r²SCAN+rVV10 predicts that monoclinic AsTeS$_3$ (space group P2$_1$/c) has an energy above hull (E$_{hull}$) of 113 meV per atom, an atomization energy per atom of 2.93 eV/atom, a ρ of 3.75 g/cm³ and a SOC-corrected formation energy of 0.032 eV/atom.
r2SCAN gives trigonal BaGeWO$_6$ (space group P$\bar{3}$1c) an energy above hull (E$_{hull}$) of 82 meV per atom, an atomization energy per atom of 5.88 eV/atom, a ρ of 6.21 g/cm³ and a SOC-corrected formation energy of -2.435 eV/atom.
r²SCAN+rVV10 gives monoclinic K$_2$SmYS$_4$ (space group P2/m) (remark: 4f levels left out) an energy above hull (E$_{hull}$) of 2 meV per atom and a ρ of 3.55 g/cm³.
r²SCAN+rVV10 gives Ga2AmCl8 (space group P2/c) an energy above hull (E$_{hull}$) of 0.0 meV per atom, an atomization energy per atom of 3.48 eV/atom, a ρ of 3.73 g/cm³ and a SOC-corrected formation energy of -1.717 eV/atom.
r2SCAN gives orthorhombic Sr$_2$GdCu$_2$GaO$_7$ (space group Ima2) an energy above hull (E$_{hull}$) of 0.0 meV per atom, an atomization energy per atom of 5.28 eV/atom and a ρ of 6.28 g/cm³.
r²SCAN+rVV10 gives tetragonal CsNaBr$_2$ (space group P4/nmm) an energy above hull (E$_{hull}$) of 55 meV per atom, an atomization energy per atom of 3.09 eV/atom and a ρ of 3.54 g/cm³.
r2SCAN predicts that trigonal Y$_3$ScC$_2$S$_2$ (space group P3m1) has an energy above hull (E$_{hull}$) of 49 meV per atom, an atomization energy per atom of 6.18 eV/atom and a ρ of 4.55 g/cm³.
r²SCAN+rVV10 gives triclinic C$_{12}$H$_{12}$Cl$_4$CuN$_2$ (space group P$\bar{1}$) an energy above hull (E$_{hull}$) of 183 meV per atom, an atomization energy per atom of 4.71 eV/atom and a ρ of 1.88 g/cm³.
r2SCAN gives rhombohedral BaCa$_6$O(AsO$_4$)$_4$ (space group R$\bar{3}$m) an energy above hull (E$_{hull}$) of 0.0 meV per atom, an atomization energy per atom of 5.21 eV/atom and a ρ of 4.00 g/cm³.
r²SCAN+rVV10 gives Y2Se2S (space group C2/m) an energy above hull (E$_{hull}$) of 73 meV per atom, an atomization energy per atom of 5.64 eV/atom and a ρ of 4.34 g/cm³.
r²SCAN+U predicts that Mg2CoWO6 (space group R3) has an energy above hull (E$_{hull}$) of 30 meV per atom and a ρ of 6.07 g/cm³.
r²SCAN+rVV10 predicts that monoclinic TlPb$_2$InCl$_8$ (space group P2/m) has an energy above hull (E$_{hull}$) of 82 meV per atom, an atomization energy per atom of 3.16 eV/atom, a ρ of 4.63 g/cm³ and a SOC-corrected formation energy of -1.284 eV/atom.
r²SCAN+rVV10 gives monoclinic CeGaTe$_2$ (space group P2$_1$/m) an energy above hull (E$_{hull}$) of 26 meV per atom, an atomization energy per atom of 4.26 eV/atom, a ρ of 6.73 g/cm³ and a SOC-corrected formation energy of -1.157 eV/atom.
r²SCAN+rVV10 predicts that Fr3ZnBr5 (space group I4/mcm) has an energy above hull (E$_{hull}$) of 2 meV per atom, a ρ of 5.30 g/cm³ and a SOC-corrected formation energy of -1.722 eV/atom.
r²SCAN+rVV10 gives Cs5PaSe5 (space group C2) an energy above hull (E$_{hull}$) of 14 meV per atom, an atomization energy per atom of 3.68 eV/atom, a ρ of 4.61 g/cm³ and a SOC-corrected formation energy of -1.478 eV/atom.
r²SCAN+rVV10 predicts that triclinic In$_2$SnSe$_5$ (space group P1) has an energy above hull (E$_{hull}$) of 112 meV per atom, an atomization energy per atom of 3.26 eV/atom, a ρ of 4.83 g/cm³ and a SOC-corrected formation energy of -0.474 eV/atom.
r2SCAN predicts that RbSrCoH6 (space group F-43m) has an energy above hull (E$_{hull}$) of 1 meV per atom, an atomization energy per atom of 2.78 eV/atom and a ρ of 3.44 g/cm³.
r²SCAN+U gives rhombohedral AgMn$_2$PaO$_6$ (space group R3) an energy above hull (E$_{hull}$) of 151 meV per atom, a ρ of 7.41 g/cm³ and a SOC-corrected formation energy of -2.309 eV/atom.
r2SCAN gives monoclinic ThAs$_8$O$_{18}$ (space group C2/c) an energy above hull (E$_{hull}$) of 0.0 meV per atom, an atomization energy per atom of 4.59 eV/atom, a ρ of 4.49 g/cm³ and a SOC-corrected formation energy of -1.621 eV/atom.
r2SCAN predicts that monoclinic LiSrSbS$_3$ (space group P2$_1$/c) has an energy above hull (E$_{hull}$) of 1 meV per atom, an atomization energy per atom of 3.82 eV/atom, a ρ of 3.50 g/cm³ and a SOC-corrected formation energy of -1.352 eV/atom.
r²SCAN+rVV10 predicts that orthorhombic NaBNH$_5$ (space group Pbca) has an energy above hull (E$_{hull}$) of 36 meV per atom, an atomization energy per atom of 3.41 eV/atom and a ρ of 1.24 g/cm³.
r²SCAN+rVV10 gives tetragonal Cd$_2$PoSe (space group P$\bar{4}$m2) an energy above hull (E$_{hull}$) of 30 meV per atom, an atomization energy per atom of 2.44 eV/atom, a ρ of 6.49 g/cm³ and a SOC-corrected formation energy of -0.441 eV/atom.
r2SCAN predicts that open-framework Si (Si24) has an energy above hull (E$_{hull}$) of 110 meV per atom, an atomization energy per atom of 4.56 eV/atom and a ρ of 2.15 g/cm³. Measurements on it find a density of 2.163 g/cm³ (Si24). Measurements on Si (phase not stated) find a cohesive energy of 4.72 eV per atom (enthalpy of evaporation).
r²SCAN+rVV10 gives monoclinic RhICl$_2$ (space group C2/m) an energy above hull (E$_{hull}$) of 3 meV per atom, an atomization energy per atom of 3.22 eV/atom, a ρ of 4.92 g/cm³ and a SOC-corrected formation energy of -0.739 eV/atom.
r²SCAN+rVV10 predicts that tetragonal Cs$_4$ZrTe$_4$ (space group P4$_2$/nmc) has an energy above hull (E$_{hull}$) of 0.0 meV per atom, an atomization energy per atom of 3.41 eV/atom, a ρ of 4.11 g/cm³ and a SOC-corrected formation energy of -1.278 eV/atom.
r²SCAN+rVV10 gives triclinic TlSeS$_2$ (space group P1) an energy above hull (E$_{hull}$) of 71 meV per atom, an atomization energy per atom of 2.92 eV/atom, a ρ of 5.14 g/cm³ and a SOC-corrected formation energy of -0.080 eV/atom.
r2SCAN predicts that rhombohedral NdAlO$_3$ (remark: 4f levels left out) has an energy above hull (E$_{hull}$) of 0.0 meV per atom and a ρ of 6.86 g/cm³. When NdAlO3 (R-3c) is measured, the density is 7030 kg/m³, or 7.03 g/cm³.
r²SCAN+rVV10 gives trigonal BiGeTe$_3$ (space group P$\bar{3}$1m) an energy above hull (E$_{hull}$) of 0.0 meV per atom, an atomization energy per atom of 3.01 eV/atom, a ρ of 6.48 g/cm³ and a SOC-corrected formation energy of -0.147 eV/atom.
r²SCAN+rVV10 gives tetragonal CuHg$_2$AlSe$_4$ (space group I$\bar{4}$) an energy above hull (E$_{hull}$) of 7 meV per atom, an atomization energy per atom of 3.01 eV/atom, a ρ of 6.75 g/cm³ and a SOC-corrected formation energy of -0.493 eV/atom.
r²SCAN+U+rVV10 gives triclinic Cs$_2$RbCu$_2$Br$_6$ (space group P$\bar{1}$) an energy above hull (E$_{hull}$) of 48 meV per atom and a ρ of 4.02 g/cm³.
r²SCAN+rVV10 predicts that monoclinic Zn$_2$(O$_2$)F$_4$ (space group C2/m) has an energy above hull (E$_{hull}$) of 71 meV per atom, an atomization energy per atom of 3.49 eV/atom and a ρ of 3.93 g/cm³.
r²SCAN+U+rVV10 gives monoclinic C$_4$H$_{12}$CoO$_9$ (space group Cc) an energy above hull (E$_{hull}$) of 81 meV per atom and a ρ of 2.02 g/cm³.